Computed values

AgAuZnSiTe4 (I-4, no. 82) was studied in PBEsol, where its bulk modulus equals 53 GPa.

Within r²SCAN, Hf2ZrRh (P4/mmm) (+1.6% uniaxial strain along [110], other dimensions held) (remark: without LO-TO splitting) is found to have a highest zone-center phonon of 180 cm-1.

Within r2SCAN+rVV10, C15H13HgNOS2 (Cc, no. 9) is found to have a calculated least direct gap of 2.05 eV and a calculated band gap with spin-orbit coupling of 2.00 eV.

Rb2Li2USe4 (C2/m, no. 12) was studied in HSE06, where its calculated least direct gap equals 2.71 eV.

the TaNi2/InP(100) contact was studied in r2SCAN with HSE06 band edges (remark: this method failed its lab check), where its electron barrier equals 0.32 eV and its hole barrier equals 1.01 eV.

HfAgIn2 (P4/mmm) was studied in r²SCAN, where its field gradient Vzz (Hf) equals 0.60 ×10²¹ V/m², its field gradient's asymmetry (Hf) equals 0.00, its quadrupole coupling size (Hf) equals 48.9 MHz, its highest NQR line (Hf) equals 10.5 MHz, its field gradient Vzz (Ag) equals 5.80 ×10²¹ V/m² and its field gradient's asymmetry (Ag) equals 0.00.

Within r2SCAN with HSE06 band edges, a Si-on-Zn antisite defect (Si_Zn) in zinc orthosilicate (I-42d, no. 122) (optimal growth conditions for forming the defect) (remark: further charges may be stable) is found to have a formation energy with Fermi level at valence band top (charge +2) of -4.51 eV, a formation energy with Fermi level at valence band top (charge +1) of -0.01 eV and a formation energy with Fermi level at valence band top (charge 0) of 4.56 eV.

Within r²SCAN, In2NbVO8 (C2/m) (2 + 2 superlattice) is found to have a formation energy of -2.35 eV/atom.

La2CdIn (Fm-3m, no. 225) was studied in r²SCAN, where its plasma frequency equals 2.56 eV, its rms Fermi velocity equals 3.85 ×10⁵ m/s, its resistivity times mean free path equals 33.0 ×10⁻¹⁶ Ω m² and its spin polarisation of current equals 21 %.

Ca3Al2N4 (P21/c, no. 14) was studied in r²SCAN, where its elastic constant (C46) equals -17.8 GPa.

A neutral Ni vacancy defect (Vac_Ni) (14-fold site) in IrCoNi2Al4 (I4mm, no. 107) (32-atom supercell, elemental reference states) was studied in mBEEF (remark: doubtful: it includes the strain energy of another functional's geometry), where its formation energy equals 0.72 eV.

LaV3O9 (C2221, no. 20) was studied in r²SCAN, where its nearest neighbours (V–O) equals 1.64 Å and its nearest neighbours (La–O) equals 2.45 Å.